Calculations on N on O's site in amorphous TeO2 (mean over sites) with HSE06 (remark: this method failed its lab check; a learned potential made the glass) yield an effective on-site correlation energy U at charge 0 of -1.03 eV. Calculations on Cr replacing Si in melt-quenched amorphous sodium-silicon-oxygen (22.2 at.% Na, 22.2 at.% Si and 55.6 at.% O) (avg. over sites) with HSE06 (remark: this method failed its lab check; a learned potential made the glass; HSE06 spreads holes too much in silica) yield an effective on-site correlation energy U at charge 0 of 2.12 eV and an effective on-site correlation energy U at charge -1 of 1.62 eV. Calculations on holes trapped by the film itself in amorphous InGaZnO4 (mean over sites) with HSE06 (remark: this method failed its lab check; a learned potential made the glass) yield an effective on-site correlation energy U at charge +1 of -0.65 eV. Calculations on Ge on Si's site in amorphous HfSiO4 (mean over sites) with HSE06 (remark: this method failed its lab check; a learned potential made the glass) yield an effective on-site correlation energy U at charge -1 of -1.70 eV. With HSE06, we obtain for As on W's site in amorphous WO3 (mean over sites) (remark: this method failed its lab check; a learned potential made the glass) an effective on-site correlation energy U at charge -2 of -1.50 eV. Calculations on an interstitial B atom in melt-quenched amorphous hafnium-silicon-nitrogen-oxygen (18.2 at.% Hf, 18.2 at.% Si, 18.2 at.% N and 45.5 at.% O) (avg. over sites) with HSE06 (remark: this method failed its lab check in oxides; a learned potential made the glass) yield an effective on-site correlation energy U at charge +2 of -1.19 eV. Calculations on N replacing O in melt-quenched amorphous lanthanum-oxygen (40 at.% La and 60 at.% O) (avg. over sites) with HSE06 (remark: this method failed its lab check; a learned potential made the glass) yield an effective on-site correlation energy U at charge 0 of -0.61 eV. With HSE06, we obtain for P replacing O in melt-quenched amorphous zirconium-aluminum-oxygen (18.2 at.% Zr, 18.2 at.% Al and 63.6 at.% O) (avg. over sites) (remark: this method failed its lab check; a learned potential made the glass) an effective on-site correlation energy U at charge 0 of -1.06 eV. Calculations on interstitial O in melt-quenched amorphous yttrium-oxygen (40 at.% Y and 60 at.% O) (avg. over sites) with HSE06 (remark: this method failed its lab check; a learned potential made the glass) yield an effective on-site correlation energy U at charge -1 of -0.87 eV. Calculations on Br replacing O in melt-quenched amorphous zirconium-oxygen (33.3 at.% Zr and 66.7 at.% O) (avg. over sites) with HSE06 (remark: this method failed its lab check; a learned potential made the glass; only 3 of 6 sites gave a value) yield an effective on-site correlation energy U at charge 0 of -0.20 eV. With HSE06, we obtain for vanadium replacing Hf in melt-quenched amorphous aluminum-hafnium-oxygen (25 at.% Al, 12.5 at.% Hf and 62.5 at.% O) (avg. over sites) (remark: this method failed its lab check; a learned potential made the glass) an effective on-site correlation energy U at charge 0 of 0.94 eV and an effective on-site correlation energy U at charge -1 of 1.93 eV. With HSE06, we obtain for Te on Al's site in amorphous MgAl2O4 (mean over sites) (remark: this method failed its lab check; a learned potential made the glass) an effective on-site correlation energy U at charge +2 of -0.58 eV and an effective on-site correlation energy U at charge +1 of 3.04 eV. Calculations on N replacing O in melt-quenched amorphous scandium-oxygen (40 at.% Sc and 60 at.% O) (avg. over sites) with HSE06 (remark: this method failed its lab check; a learned potential made the glass) yield an effective on-site correlation energy U at charge 0 of -0.34 eV. With HSE06, we obtain for an interstitial Fe atom in melt-quenched amorphous aluminum-oxygen (40 at.% Al and 60 at.% O) (avg. over sites) (remark: this method failed its lab check; a learned potential made the glass) an effective on-site correlation energy U at charge +2 of 2.66 eV and an effective on-site correlation energy U at charge +1 of 1.12 eV. With HSE06, we obtain for holes trapped by the film itself in amorphous HfO2 (mean over sites) (remark: this method failed its lab check; a learned potential made the glass) an effective on-site correlation energy U at charge +1 of -0.78 eV.